Q: What does r2SCAN shifted to the HSE06 gap give for Al2O3 in C2/c?
A: The onset of direct absorption at 1 per μm is 7.05 eV, the calculated onset above band gap is 0.25 eV, the onset of direct absorption at 10 per μm is 8.14 eV, the direct absorption at 589 nm is 0.00 per μm and the efficiency of an ideal solar cell 0.5 μm thick by direct absorption is 0.0 %.

Q: What does r2SCAN shifted to the HSE06 gap give for Bi4O18Sr2Ti5 in P1?
A: The onset of direct absorption at 1 per μm is 4.38 eV, the calculated onset above band gap is 0.49 eV, the onset of direct absorption at 10 per μm is 4.88 eV, the direct absorption at 589 nm is 0.00 per μm and the efficiency of an ideal solar cell 0.5 μm thick by direct absorption is 0.0 %.

Task: estimate the r2SCAN+U+rVV10 shifted to the HSE06 gap result for Cl5Cs2OW in I4mm.
Answer: onset of direct absorption at 1 per μm 3.11 eV, calculated onset above band gap 0.40 eV, onset of direct absorption at 10 per μm 4.23 eV, direct absorption at 589 nm 0.00 per μm and efficiency of an ideal solar cell 0.5 μm thick by direct absorption 1.8 %

Task: estimate the r2SCAN shifted to the HSE06 gap result for Na2TeF6 in P-31m.
Answer: onset of direct absorption at 1 per μm 5.42 eV, calculated onset above band gap 0.03 eV, onset of direct absorption at 10 per μm 5.73 eV, direct absorption at 589 nm 0.00 per μm and efficiency of an ideal solar cell 0.5 μm thick by direct absorption 0.0 %

Task: estimate the r2SCAN+rVV10 shifted to the HSE06 gap result for C11H9CeN2O7 in P-1.
Answer: onset of direct absorption at 1 per μm 3.25 eV, calculated onset above band gap 0.00 eV, onset of direct absorption at 10 per μm 5.90 eV, direct absorption at 589 nm 0.00 per μm and efficiency of an ideal solar cell 0.5 μm thick by direct absorption 1.8 %

Task: estimate the r2SCAN+rVV10 shifted to the HSE06 gap result for C4H4BrCu3N6 in P-1.
Answer: onset of direct absorption at 1 per μm 3.57 eV, calculated onset above band gap 0.12 eV, onset of direct absorption at 10 per μm 4.19 eV, direct absorption at 589 nm 0.00 per μm and efficiency of an ideal solar cell 0.5 μm thick by direct absorption 1.0 %

Task: estimate the r2SCAN shifted to the HSE06 gap result for AsBrF3Fr in C2/m.
Answer: onset of direct absorption at 1 per μm 5.03 eV, calculated onset above band gap 0.03 eV, onset of direct absorption at 10 per μm 5.41 eV, direct absorption at 589 nm 0.00 per μm and efficiency of an ideal solar cell 0.5 μm thick by direct absorption 0.0 %

Q: What does r2SCAN shifted to the HSE06 gap give for ordered Hf0.5Zr0.5GeO4 in I-4m2?
A: The onset of direct absorption at 1 per μm is 6.49 eV, the calculated onset above band gap is 0.20 eV, the onset of direct absorption at 10 per μm is 7.05 eV, the direct absorption at 589 nm is 0.00 per μm and the efficiency of an ideal solar cell 0.5 μm thick by direct absorption is 0.0 %.

Q: What does r2SCAN+rVV10 shifted to the HSE06 gap give for BrCl5Cs2Th in I4mm?
A: The onset of direct absorption at 1 per μm is 6.12 eV, the calculated onset above band gap is 0.24 eV, the onset of direct absorption at 10 per μm is 6.21 eV, the direct absorption at 589 nm is 0.00 per μm and the efficiency of an ideal solar cell 0.5 μm thick by direct absorption is 0.0 %.

Q: What does r2SCAN shifted to the HSE06 gap give for BGeLiS4 in I-4?
A: The onset of direct absorption at 1 per μm is 4.13 eV, the calculated onset above band gap is 0.45 eV, the onset of direct absorption at 10 per μm is 4.27 eV, the direct absorption at 589 nm is 0.00 per μm and the efficiency of an ideal solar cell 0.5 μm thick by direct absorption is 0.0 %.

Task: estimate the r2SCAN+rVV10 shifted to the HSE06 gap result for Br8SnTl6 in R-3.
Answer: onset of direct absorption at 1 per μm 3.28 eV, calculated onset above band gap 0.04 eV, onset of direct absorption at 10 per μm 3.37 eV, direct absorption at 589 nm 0.00 per μm and efficiency of an ideal solar cell 0.5 μm thick by direct absorption 2.3 %

Task: estimate the r2SCAN shifted to the HSE06 gap result for O12P4RbTm in P21/c (remark: 4f levels left out).
Answer: onset of direct absorption at 1 per μm 8.34 eV, calculated onset above band gap 0.76 eV, onset of direct absorption at 10 per μm 8.80 eV, direct absorption at 589 nm 0.00 per μm and efficiency of an ideal solar cell 0.5 μm thick by direct absorption 0.0 %

Task: estimate the r2SCAN+rVV10 shifted to the HSE06 gap result for C40H28O2P2 in P-1.
Answer: onset of direct absorption at 1 per μm 2.99 eV, calculated onset above band gap 0.00 eV, onset of direct absorption at 10 per μm 2.99 eV, direct absorption at 589 nm 0.00 per μm and efficiency of an ideal solar cell 0.5 μm thick by direct absorption 2.5 %

Task: estimate the r2SCAN shifted to the HSE06 gap result for In6TeO12 in R-3.
Answer: onset of direct absorption at 1 per μm 3.50 eV, calculated onset above band gap 0.63 eV, onset of direct absorption at 10 per μm 4.21 eV, direct absorption at 589 nm 0.00 per μm and efficiency of an ideal solar cell 0.5 μm thick by direct absorption 2.7 %

Task: estimate the r2SCAN+U shifted to the HSE06 gap result for CuNi2O8P2 in P-1.
Answer: onset of direct absorption at 1 per μm 4.03 eV, calculated onset above band gap 0.13 eV, onset of direct absorption at 10 per μm 4.30 eV, direct absorption at 589 nm 0.00 per μm and efficiency of an ideal solar cell 0.5 μm thick by direct absorption 0.0 %

Task: estimate the r2SCAN+rVV10 shifted to the HSE06 gap result for Cl3GaPb in C2/m.
Answer: onset of direct absorption at 1 per μm 3.85 eV, calculated onset above band gap 0.19 eV, onset of direct absorption at 10 per μm 4.26 eV, direct absorption at 589 nm 0.00 per μm and efficiency of an ideal solar cell 0.5 μm thick by direct absorption 0.2 %